We ran MACE-MPA-0 (machine-learned potential) on RuPt$_{5}$ in Cmmm, No. 65 (at the lattice parameters of RuIr$_{5}$) (remark: without LO-TO splitting) and found that its highest phonon wavenumber at q = 0 (without LO–TO splitting) is 217 cm-1. We ran hybrid DFT (HSE06) on C$_{16}$H$_{24}$Br$_{4}$N$_{2}$Zn in P1, No. 1 and found that its theoretical direct gap E$_{g}$^dir is 4.20 eV, its theoretical band gap including spin-orbit coupling is 4.06 eV and its theoretical minimum direct band gap with spin-orbit coupling is 4.10 eV. We ran DFT (r2SCAN) on Ca2RhHfO6 in P2_1/c and found that its Rh 4d PDOS per atom integrated over occupied states is 6.9, its centre of gravity of the occupied Rh 4d states with respect to the Fermi energy is -3.44 eV, its Hf 5d PDOS per atom integrated over occupied states is 1.8, its centre of gravity of the occupied Hf 5d states with respect to the Fermi energy is -4.21 eV, its O 2p PDOS per atom integrated over occupied states is 5.1 and its centre of gravity of the occupied O 2p states with respect to the Fermi energy is -3.35 eV. When Sr$_{3}$AuI$_{3}$ in P2$_{1}$/m, No. 11 is calculated with r2SCAN+rVV10, the average Bader volume per Sr atom is 21.2 Å³, the average Bader volume per Au atom is 47.2 Å³ and the average Bader volume per I atom is 55.1 Å³. We ran r2SCAN with HSE06 band edges on a substitutional nitrogen impurity at the sulfur site in Cu$_{2}$CdGeSe$_{2}$S$_{2}$ in Fmm2, No. 42 and found that its (0/−) CTL above the VBM is 0.05 eV and its (0/−) CTL below the CBM is 1.17 eV. When ReMo$_{2}$Te$_{6}$ in C2/m, No. 12 is calculated with r2SCAN+rVV10, the formation energy is -0.07 eV per atom. We ran DFT (r2SCAN) on the (10-11) surface of Na2O2 in P-62m (ending in half a plane of Na over Na and O) and found that its energy of occupied surface states above the valence band maximum is 0.75 eV, its depth of empty surface states below the conduction band minimum is 0.82 eV and its directionally averaged tensile surface stress is 0.3 N/m. When arsenopyrite-type OsAsS is calculated with DFT (r2SCAN), the shear modulus is 129 GPa and the elastic modulus is 313 GPa. We ran DFT (r2SCAN) on Mn$_{2}$Zn in I4/mmm, No. 139 and found that its real dielectric function ε$_{1}$(633 nm) is -3.1 and its imaginary part of the relative permittivity at 633 nm is 18. We ran DFT (r2SCAN) on BP in P6$_{3}$/mmc, No. 194 and found that its crystallographic density D$_{x}$ is 3.369 g/cc, its average nearest-neighbor distance ⟨d$_{NN}$⟩ is 2.176 angstrom, its unit cell dimension a is 3.075 angstrom, its unit cell dimension c is 5.028 angstrom and its minimum pair distance r$_{min}$ around B sites is 2.176 angstrom. Measurements on BP (sphalerite, F-43m) find a density of 2.89 g/cm³ (300 K, pycnometry). When Na2CuAs in Cmcm is calculated with DFT (r2SCAN), the Cu 3d PDOS per atom integrated over occupied states is 9.8, the occupied Cu 3d band centre relative to the VBM is -2.38 eV, the As 4s PDOS per atom integrated over occupied states is 1.7, the occupied As 4s band centre relative to the VBM is -10.37 eV, the As 4p PDOS per atom integrated over occupied states is 4.6 and the occupied As 4p band centre relative to the VBM is -2.02 eV. We ran DFT (r2SCAN) on Ni2RhPt8 in C2/m and found that its Ni–Pt nearest-neighbor distance is 2.65 angstrom, its Pt–Pt nearest-neighbor distance is 2.68 angstrom and its Rh–Pt nearest-neighbor distance is 2.72 angstrom. We ran DFT (r2SCAN) on Sr2Pd3CuSn4 in P-4m2 and found that its Pd 4d PDOS per atom integrated over occupied states is 9.4, its centre of gravity of the occupied Pd 4d states with respect to the Fermi energy is -3.31 eV, its Cu 3d PDOS per atom integrated over occupied states is 9.8, its centre of gravity of the occupied Cu 3d states with respect to the Fermi energy is -3.06 eV, its Sn 5s PDOS per atom integrated over occupied states is 1.5 and its centre of gravity of the occupied Sn 5s states with respect to the Fermi energy is -7.48 eV. We ran DFT (r2SCAN) on CoRh$_{2}$Se$_{6}$ in C2/m, No. 12 and found that its second-order elastic constant C$_{44}$ is 49.7 GPa, its second-order elastic constant C$_{55}$ is 65.6 GPa, its second-order elastic constant C$_{66}$ is 50.2 GPa, its second-order elastic constant C$_{15}$ is 18.6 GPa, its second-order elastic constant C$_{25}$ is -8.7 GPa and its second-order elastic constant C$_{35}$ is 13.3 GPa. When KZnBe$_{3}$F$_{9}$ in P$\bar{6}$c2, No. 188 (for T = 300 K) is calculated with DFT (r2SCAN), the percentage ratio of third-order to harmonic forces under classical thermal sampling is 20, the four-phonon scattering as a percentage of all scattering of heat-carrying phonons is 22 and the percentage of lattice thermal conductivity from wave-like tunnelling is 40. When LaMgPd$_{2}$ in Pmmn, No. 59 is calculated with DFT (r2SCAN), the average Bader charge of La is 1.51 e, the average Bader charge of Mg is 1.46 e and the average Bader charge of Pd is -1.49 e. We ran r2SCAN+U on KMg$_{4}$Mn$_{6}$O$_{15}$ in Im$\bar{3}$m, No. 229 and found that its K-site V$_{zz}$ is 0.00 ×10²¹ V/m², its Mg-site V$_{zz}$ is 0.96 ×10²¹ V/m², its η of the EFG at Mg is 0.00, its unsigned quadrupole coupling constant (QCC) of Mg is 4.61 MHz, its highest zero-field quadrupole resonance frequency of the Mg nuclei is 1.38 MHz and its Mn-site V$_{zz}$ is 1.84 ×10²¹ V/m². We ran DFT (r2SCAN) on the (Co_Ru + Ru_Co) defect complex in Co$_{3}$Ru in P$\bar{6}$m2, No. 187 (charge: 0) and found that its formation energy of a close antisite pair is 0.00 eV. When Zn$_{13}$Sb$_{8}$As$_{2}$ in C2, No. 5 is calculated with DFT (r2SCAN), the formation energy is -0.05 eV per atom. We ran DFT (r2SCAN) on AgZn2GaSe4 in I-42m and found that its formation energy is -0.69 eV per atom. We ran AM05 on BaCaAg2As2 in P-3m1 (-1.5% uniaxial strain along [11-20]) and found that its theoretical bandgap is 0.00 eV. When BaPdZnSb$_{2}$ in P4/nmm, No. 129 is calculated with r2SCAN+rVV10, the unscreened free-carrier plasma energy ħω_p is 3.05 eV, the minimum unscreened ħω_p over polarizations is 1.94 eV, the energy of the lowest plasmon mode is 11.69 eV, the solar absorptance at zero transmittance is 49 %, the VLT (10 nm film) is 37 % and the width of the photon-energy range with hyperbolic dispersion is 0.00 eV. We ran DFT (r2SCAN) on a (0 0 1) slab of V$_{7}$W$_{2}$Mo$_{2}$ in C2/m, No. 12 (thickness t = 11.4 Å) and found that its specific surface energy is 3.06 J m-2. We ran DFT (r2SCAN) on Cr$_{5}$Rh$_{6}$Ga in Immm, No. 71 and found that its density of states at the Fermi energy is 0.77 per eV per atom.